With r²SCAN, we obtain for Sc5Zn4Ga (P4/mmm) a hull distance of 7 meV atom⁻¹, an atomisation energy per atom of 3.35 eV/atom, a DOS at E_F of 0.70 per eV per atom, a bare Sommerfeld coefficient of 16.6 mJ/(mol K²) and a volumetric mass density of 4.99 g/cc.
With r²SCAN, we obtain for ScCoAl (P-62m) a hull distance of 70 meV atom⁻¹, an atomisation energy per atom of 4.52 eV/atom, a DOS at E_F of 0.55 per eV per atom, a bare Sommerfeld coefficient of 3.90 mJ/(mol K²) and a volumetric mass density of 4.64 g/cc.
With r²SCAN, we obtain for Ni3Ru2Ir4 (C2/m) a hull distance of 57 meV atom⁻¹, an atomisation energy per atom of 6.09 eV/atom, a DOS at E_F of 1.06 per eV per atom, a bare Sommerfeld coefficient of 22.50 mJ/(mol K²), a volumetric mass density of 16.41 g/cc and a ΔE_f with SOC of 0.014 eV/atom.
Calculations on orthorhombic Ti4Rh3Pd (Pmma) with r²SCAN yield a hull distance of 40 meV atom⁻¹, an atomisation energy per atom of 5.61 eV/atom, a DOS at E_F of 0.81 per eV per atom, a bare Sommerfeld coefficient of 15.20 mJ/(mol K²) and a volumetric mass density of 8.42 g/cc.
With r²SCAN, we obtain for tetragonal VNi3Pt4 (I4/mmm) a hull distance of 20 meV atom⁻¹, an atomisation energy per atom of 5.47 eV/atom, a DOS at E_F of 1.18 per eV per atom, a bare Sommerfeld coefficient of 22.16 mJ/(mol K²), a volumetric mass density of 15.72 g/cc and a ΔE_f with SOC of -0.295 eV/atom.
Calculations on rhombohedral Mg4Zn2In (R-3m) with r²SCAN yield a hull distance of 117 meV atom⁻¹, an atomisation energy per atom of 1.76 eV/atom, a DOS at E_F of 0.38 per eV per atom, a bare Sommerfeld coefficient of 6.30 mJ/(mol K²) and a volumetric mass density of 3.93 g/cc.
Calculations on LaAg2Bi2 (Cmcm) with r2SCAN+rVV10 yield a hull distance of 32 meV atom⁻¹, an atomisation energy per atom of 3.66 eV/atom, a DOS at E_F of 0.26 per eV per atom, a bare Sommerfeld coefficient of 3.10 mJ/(mol K²), a volumetric mass density of 9.93 g/cc and a ΔE_f with SOC of -0.518 eV/atom.
Calculations on Ti6CuGa (P4/mmm) with r²SCAN yield a hull distance of 53 meV atom⁻¹, an atomisation energy per atom of 4.52 eV/atom, a DOS at E_F of 0.89 per eV per atom, a bare Sommerfeld coefficient of 16.88 mJ/(mol K²) and a volumetric mass density of 5.49 g/cc.
Calculations on orthorhombic SrCu2ZnGa (Imm2) with r²SCAN yield a hull distance of 92 meV atom⁻¹, an atomisation energy per atom of 2.97 eV/atom, a DOS at E_F of 0.40 per eV per atom, a bare Sommerfeld coefficient of 4.70 mJ/(mol K²) and a volumetric mass density of 6.19 g/cc.
With r²SCAN, we obtain for orthorhombic KCaReH9 (Pnma) a hull distance of 52 meV atom⁻¹, an atomisation energy per atom of 2.93 eV/atom, a DOS at E_F of 0.12 per eV per atom, a bare Sommerfeld coefficient of 3.5 mJ/(mol K²), a volumetric mass density of 3.86 g/cc and a ΔE_f with SOC of -0.301 eV/atom.
Calculations on orthorhombic LaCu2Al4Si (Pmm2) with r²SCAN yield a hull distance of 113 meV atom⁻¹, an atomisation energy per atom of 4.21 eV/atom, a DOS at E_F of 0.21 per eV per atom, a bare Sommerfeld coefficient of 3.92 mJ/(mol K²) and a volumetric mass density of 4.71 g/cc.
Calculations on monoclinic La2Fe3Ge5 (C2/m) with r²SCAN yield a hull distance of 79 meV atom⁻¹, an atomisation energy per atom of 4.53 eV/atom, a DOS at E_F of 0.48 per eV per atom, a bare Sommerfeld coefficient of 11.2 mJ/(mol K²) and a volumetric mass density of 7.34 g/cc.